Calculated properties

* SnICl in #62: HSE06 clamped-ion dielectric permittivity ε(∞) 5.86, index of refraction 2.42, birefringence Δn 0.354, R (below Eg) 0.173, electronic polarisability 14.0 Å³ per formula unit
* Ti3Mg2O8 in #159: r2SCANh clamped-ion dielectric permittivity ε(∞) 4.19, lowest optical phonon frequency at Γ 95 cm⁻¹, wavenumber of the highest vibrational mode at the Brillouin zone center with TO–LO splitting 813 cm⁻¹
* Ge2Si2BrCl in #164, temperature: 300, bands: hse06, carriers: electrons, doping: 19: AMSET (r2SCAN's bands fitted to HSE06's, with spin-orbit coupling) μe (AMSET, 300 K) 492 cm² V⁻¹ s⁻¹, electron mobility μe at 300 K along the second-highest-mobility axis (AMSET) 737 cm² V⁻¹ s⁻¹, Fröhlich scattering fraction for electrons in the impurity-free crystal at 300 K 92 %, Fröhlich scattering rate for electrons in the pristine material at 300 K 21.9 per ps, μe (n = 10¹⁹ cm⁻³, 300 K, AMSET) 328 cm² V⁻¹ s⁻¹, σ (AMSET, ne = 10¹⁹ cm⁻³, T = 300 K) 526 S/cm
* MgAgSb in F-43m: r2SCAN-L density of states N(E) averaged over approximately EF ± 0.4 eV 0.138 states/eV per atom
* PbSnGe2 in #26: PBEsol heat of formation 0.18 eV atom⁻¹
* Mo2W2SeTe7 in #156, +1% [1-100] uniaxial strain: TASK electron effective mass m* 0.69 mₑ
* Al2Ga2Sr in #139: r2SCAN bulk modulus B 61 GPa
* Ra2Mg(BO3)2 in R-3m: HSE06 calculated band gap 6.07 eV